Calculated properties

At the HSE06 hybrid DFT level, Ba3Sb4O (P21/c) shows a calculated electronic band gap of 0.75 eV.
According to r2SCAN+rVV10 with HSE06 band edges, a hydrogen vacancy (VH) in C32H28F6N8O4Zn (P-1) (Wyck. 2i, x/a = 0.15, y/b = 0.69, z/c = 0.35) (remark: further charges may be stable) has a ZPL for capture of a valence-band hole (initial charge state -1) of 3.66 eV, a Franck–Condon shift for hole capture at charge -1 of 0.69 eV, an average vibrational quantum for hole capture by a center of charge -1 of 109 meV, a classical barrier for nonradiative hole capture in charge state -1 of 3.17 eV, a PL peak position for radiative hole capture by the -1 charge state of 2.97 eV and a PL FWHM (300 K, hole capture, initial charge -1) of 0.66 eV.
According to r2SCAN meta-GGA, Ru2PdAl3 (Cmmm) has a density of states within about 0.2 eV of the Fermi energy of 0.198 states/eV per atom, a ħω_p (directional average) of 4.959 eV and a ρ0λ averaged over transport directions of 16.37 10⁻¹⁶ Ω m².
At the r2SCAN meta-GGA level, CrRh4Ga3 (R-3m) shows a formation energy of -0.63 eV/atom.
According to DFT (PBEsol), NbMn4In (F-43m) has a C44 of 87.40 GPa, a highest spin magnetic moment among all atomic sites of 0.837 μ_B, an isotropic Poisson ratio (VRH) of 0.329, a polycrystalline longitudinal elastic wave velocity vl of 6.050 km s⁻¹, a shear sound speed (polycrystalline) of 3.053 km s⁻¹ and a θD from the mean sound velocity of 433.3 K.
At the r2SCAN meta-GGA level, RhPt2Ga8 (C2/m) shows a stiffness coefficient c46 of -13.6 GPa.
At the HSE06 with spin-orbit coupling level, BiSbAsTe3SI (R3m) shows a HSE06+SOC band gap of 0.00 eV.
At the r2SCAN meta-GGA level, La2PtPdP2 (P-6m2) (-1% biaxial strain in the (0001) plane) shows an a-axis lattice constant of 4.206 angstrom, a unit-cell parameter c of 8.203 angstrom, a density ρ of 8.474 g cm⁻³, a mean nearest-neighbour distance of 2.677 angstrom, a shortest Pt–X distance (X in the first shell) of 2.428 angstrom and a d_max from Pt to its first coordination shell of 2.428 angstrom.